At the r²SCAN level, cubic Sr$_{4}$Al$_{6}$O$_{12}$Te (I$\bar{4}$3m, #217) (absolute temperature 300 K) shows a phononic part of the thermal conductivity of 1.8 W/m-K, a κ$_{lat}$ without phonon-isotope scattering of 1.8 W/m-K, a κ$_{L}$ at 100 nm grain size of 1.6 W/m-K, a lattice thermal diffusivity (D$_{lat}$) of 1.1 mm²/s, a constant-volume volumetric heat capacity ρc_v of 1.66 MJ/(m³ K) and a specific-heat-weighted anharmonic phonon linewidth in percent of frequency of 3.9.
At the r²SCAN level, ScCo12B6 (R-3m) shows a logarithmic volume derivative of the magnetic moment of 2.10 and a bulk modulus B of 216 GPa.
According to r²SCAN, an O vacancy (VO) in amorphous Al$_{3}$NO$_{3}$ (site average at E$_{F}$ = E$_{v}$, μ from the O$_{2}$ molecule) (remark: the same calculation in HSE06 failed its lab check in oxides; a learned potential made the glass) has an E$_{f}$ (q = +2) of 1.69 eV, an E$_{f}$ (q = +1) of 4.35 eV, an E$_{f}$ (q = 0) of 6.28 eV, an E$_{f}$ (q = -1) of 10.26 eV and an E$_{f}$ (q = -2) of 14.25 eV.
According to HSE06, a neutral Si vacancy in Ru2GeSi (Fm-3m) (32-atom cell) has an electronic density of states near the Fermi level (within about 0.4 eV) of 0.210 states/eV per atom.
At the r2SCAN+U+rVV10 level, monoclinic MoC$_{3}$OS$_{2}$Cl$_{7}$ (Pc, #7) shows an on-site magnetic moment m_Mo of 0.39 μB and an on-site magnetic moment m_O of -0.09 μB.
According to r2SCAN+U, monoclinic CeWO$_{4}$Br (Pc, #7) has a magnitude of the Ce spin magnetic moment with spin-orbit coupling of 0.94 μB and a total m$_{s}$ (with SOC) of 0.99 μB per formula unit.
According to r2SCAN+rVV10, a ThIr$_{5}$ (10$\bar{1}$0) (P6/mmm)/Si$_{3}$Ge (210) (P$\bar{4}$m2) [diamond structure (310)] junction has a shortest interatomic distance across the interface of 2.31 angstrom and an interface dipole barrier of 0.71 eV.
At the r²SCAN level, a-ZrO$_{2}$ with a Cu$_{3}$W metal gate (remark: a learned potential made the glass; this method failed a lab check: effective work function on HfO₂) shows an effective work function of 4.04 eV.
According to r2SCAN with HSE06 band edges, Mg at the Sc position (MgSc) in triclinic Sc$_{11}$Nb$_{3}$O$_{24}$ (P1, #1) (site 1a: 0.02 0.8 0.68) (remark: further charges may be stable) has an emission FWHM at 300 K for electron capture in charge state 0 of 0.69 eV.
At the PBEsol level, monoclinic Rh$_{3}$PdGa$_{2}$ (P2/m, #10) shows a wavenumber of the lowest-lying optical phonon at the Brillouin zone centre (negative if imaginary) of 66.97 cm-1.
At the r²SCAN level, SrInPaO5 (C2/c) shows a ΔE(VB1–VB2) of 0.16 eV.
According to r²SCAN, tetragonal Sc$_{9}$ZrIn$_{2}$ (P4/mmm, #123) has a V$_{zz}$(Zr) of 2.74 ×10²¹ V/m², a η$_{Q}$(Zr) of 0.00, a magnitude of C$_{Q}$(Zr) of 11.6 MHz, a highest Zr NQR frequency of 3.49 MHz, a V$_{zz}$(In) of 4.13 ×10²¹ V/m² and a η$_{Q}$(In) of 0.00.
At the r²SCAN level, rhombohedral Rb$_{2}$IrNb$_{3}$O$_{12}$ (R$\bar{3}$m, #166) shows an Ir 5d PDOS at E$_{F}$ (states/eV/Ir atom) of 1.73, a Nb 4d PDOS at E$_{F}$ (states/eV/Nb atom) of 0.036 and an O 2p PDOS at E$_{F}$ (states/eV/O atom) of 0.31.
According to r2SCAN+rVV10, monoclinic CoNb$_{2}$Se$_{6}$ (C2/m, #12) has a magnitude of C$_{Q}$(Nb) of 19.6 MHz and a highest Nb NQR frequency of 3.25 MHz.
At the r²SCAN level, orthorhombic VPd$_{3}$Pt (Cmcm, #63) shows a magnitude of the V spin magnetic moment with spin-orbit coupling of 1.53 μB.
At the G0W0 from HSE06 level, tetragonal In$_{2}$GeTe (I$\bar{4}$2d, #122) (start: HSE06) shows a minimum direct energy gap E$_{g}$ from HSE06-based G₀W₀ of 0.60 eV and an excess of the smallest direct quasiparticle bandgap over the fundamental one in one-shot GW from HSE06 of 0.00 eV.
According to r2SCAN + SOC, holes in Lu3AlO6 (R-3) (remark: The holes are so heavy that they may hop rather than move in bands, which the calculation assumes) has a highest power factor normalised by the relaxation time at 300 K of 9.1 ×10¹⁰ W/(m K² s), a highest power factor normalised by the relaxation time at 600 K of 10 ×10¹⁰ W/(m K² s) and a highest power factor normalised by the relaxation time at 900 K of 10 ×10¹⁰ W/(m K² s).
According to r²SCAN, orthorhombic Fe$_{2}$Al (Cmcm, #63) has an absorption cross section per particle volume (C$_{abs}$/V) for a small sphere immersed in water, 400 to 700 nm of 20 μm²/μm³ and an absorption cross section per particle volume (C$_{abs}$/V) for a small sphere immersed in water, 700 to 1350 nm of 5.9 μm²/μm³.
According to r²SCAN, a solid solution of gallium in aluminum at a temperature of 450 K has a free energy of solute segregation to grain boundaries of -0.244 eV, a lowest site segregation energy ΔE$_{seg}$ of -0.300 eV and a lattice volume expansion per solute atom of 0.991 Å3.
According to HSE06, cubic V$_{2}$MoMn (Fm$\bar{3}$m, #225) (remark: doubtful: it includes the strain energy of another functional's geometry) has a formation energy from the elements of 0.26 eV atom⁻¹.
At the r2SCAN+rVV10 level, hexagonal BaLaTe$_{2}$ (P6$_{3}$/mmc, #194) shows a density of electronic states at ε$_{F}$ of 0.54 per eV per atom.
At the HSE06 level, monoclinic Ta$_{2}$MoSeS$_{5}$ (Cm, #8) shows a size of the largest magnetic moment inside any molybdenum atomic sphere of 0.59 μB.
According to r2SCAN+DMFT at 600 K with a fixed double counting, paramagnetic, orthorhombic TaCoNi$_{2}$ (Pmmn, #59) (double counting: fixed, bands: r2scan, kelvin: 600) has a DMFT bandgap E$_{g}$ in the PM phase of 0.0 eV, a DMFT mass renormalization of 1.35, an electronic specific heat coefficient γ per formula unit from dynamical mean-field theory of 5.4 mJ/(mol K²), a max. long-lived local moment m$_{z}$ (DMFT, PM phase) of 0.20 μB and a highest DMFT-calculated instantaneous local moment along the quantization axis of 1.40 μB.
According to r²SCAN, tetragonal Ti$_{2}$NbZnN (P4/mmm, #123) has an absorptive part of the interband relative permittivity at 3 eV of 18 and an absorptive part of the interband relative permittivity at 5 eV of 7.2.
At the HSE06 level, a pair made of Si at the Ga position and an interstitial F atom (Si$_{Ga}$–F$_{i}$) in monoclinic IGZO (P2/m, #10) (ordered alloy structure) (remark: Si_Ga–F_i(+2) can rearrange into a lower defect; Si_Ga–F_i can rearrange into a lower defect; the host may rearrange around Si_Ga–F_i(+2)) shows a defect magnetic moment μ in the q = +2 state of 2 μB.
According to r2SCAN+rVV10, KInH (R-3m) has a V$_{zz}$(K) of -0.45 ×10²¹ V/m², a η$_{Q}$(K) of 0.00, a magnitude of C$_{Q}$(K) of 0.658 MHz, a highest K NQR frequency of 0.329 MHz, a V$_{zz}$(In) of 9.37 ×10²¹ V/m² and a η$_{Q}$(In) of 0.00.
According to PBEsol, tetragonal Y$_{2}$FePt$_{3}$Ge$_{4}$ (P$\bar{4}$m2, #115) has an a-axis length of 4.076 angstrom and a length of lattice vector c of 10.51 angstrom.
At the r²SCAN level, cubic RhAl$_{2}$ (Fd$\bar{3}$m, #227) shows a total magnetic moment per atom of 0.00 μB per atom.
At the r2SCAN+rVV10 level, tetragonal MgCd$_{7}$Te$_{16}$ (P$\bar{4}$, #81) shows a computed band gap of 1.08 eV.
At the r2SCAN+U level, tetragonal Cs$_{3}$MnO$_{4}$ (I$\bar{4}$2m, #121) shows a mass per unit volume of 4.50 g/cm^3.
According to HSE06, a vacancy of Mo next to interstitial H in 2H-MoS2 (P63/mmc) (remark: v_Mo–H_i(-3) may not be converged; shallow levels aren't counted) has a q$_{min}$ (most negative stable charge) of -3 e.
According to MACE-MPA-0 (machine-learned potential), BaNaBiS3 (P21/m) (remark: without LO-TO splitting) has a highest phonon wavenumber at q = 0 (without LO–TO splitting) of 275 cm-1.